Calculated properties

When alpha-SnSe (Pnma, orthorhombic) is calculated with r2SCAN meta-GGA, the cell volume is 226.5 Å³ and the number of atoms in the cell is 8. When Pt₄GeSi₃ (Pm, monoclinic) is calculated with MACE-MPA-0 (machine-learned potential), the cell volume is 124.5 Å³ and the number of formula units Z is 1. We ran r2SCAN meta-GGA on the Mg-Pt-Al compound MgPtAl₄ (Cmcm, orthorhombic) and found that its cell volume is 422.6 Å³ and its number of formula units Z is 4. When SrYB4 (P6/mmm) is calculated with r2SCAN meta-GGA, the cell volume (Z = 1) is 78.78 Å³.